At the r²SCAN+rVV10 level, the dicobalt silicide (001)/ScAlN2 (100) [wurtzite (11-20)] interface shows a minimum atom–atom distance between film and substrate of 1.82 Å and an interfacial dipole shift of 0.33 eV.
At the r²SCAN+rVV10 level, Im-3m Nb(100) on Pm-3m LaAlO3(100), fit 2 shows a minimum atom–atom distance between film and substrate of 2.15 Å and an interfacial dipole shift of 1.53 eV.
According to r²SCAN+rVV10, the Bi3Se4 (0001)/molybdenum diselenide (0001) interface has a minimum atom–atom distance between film and substrate of 3.54 Å and an interfacial dipole shift of -0.00305 eV.
According to r²SCAN+rVV10, the chromium antimonide (0001)/Ag2BaSnSe4 (010) interface has a minimum atom–atom distance between film and substrate of 2.48 Å and an interfacial dipole shift of -0.880 eV.
According to r²SCAN+rVV10, the Ru2Si (010)/germanium monosulfide (001) interface has a minimum atom–atom distance between film and substrate of 2.26 Å and an interfacial dipole shift of 0.31 eV.
At the r²SCAN+rVV10 level, the PdGa (111)/lanthanum hexaboride (111) interface shows a minimum atom–atom distance between film and substrate of 2.09 Å.
According to r²SCAN+rVV10, the iridium (111)/magnesium silicide (111) interface has a minimum atom–atom distance between film and substrate of 2.36 Å and an interfacial dipole shift of 2.59 eV.
At the r²SCAN+rVV10 level, the niobium triselenide (10-1)/samarium oxysulfide (0001) interface shows a minimum atom–atom distance between film and substrate of 2.46 Å and an interfacial dipole shift of 0.08 eV.
At the r²SCAN+rVV10 level, the SrNb4O6 (001)/tetragonal hafnium oxide (001) interface shows a minimum atom–atom distance between film and substrate of 2.46 Å and an interfacial dipole shift of -1.74 eV.
According to r²SCAN+rVV10, the MgAu (110)/lead sulfide (100) interface has a minimum atom–atom distance between film and substrate of 2.59 Å.
At the r²SCAN+rVV10 level, the scandium monosulfide (100)/AuSn (0001) interface shows a minimum atom–atom distance between film and substrate of 2.72 Å.
According to r²SCAN+rVV10, the molybdenum disilicide (110)/sodium yttrium sulfide (10-14) interface, coincidence cell 2 has a minimum atom–atom distance between film and substrate of 2.60 Å and an interfacial dipole shift of 0.552 eV.
At the r²SCAN+rVV10 level, Fm-3m HoAs(100) on R-3m MgB9N(0001) shows a minimum atom–atom distance between film and substrate of 2.15 Å and an interfacial dipole shift of -0.22 eV.
According to r²SCAN+rVV10, P63/mmc C(0001) on Ibam Ba2ZnBi2(110) has a minimum atom–atom distance between film and substrate of 3.10 Å and an interfacial dipole shift of 1.81 eV.
According to r²SCAN+rVV10, the tungsten mononitride (0001)/Sr4P2O (001) interface has a minimum atom–atom distance between film and substrate of 2.37 Å and an interfacial dipole shift of 3.22 eV.
According to r²SCAN+rVV10, the molybdenum (111)/hexagonal boron nitride (0001) interface, coincidence cell 2 has a minimum atom–atom distance between film and substrate of 2.70 Å and an interfacial dipole shift of 1.22 eV.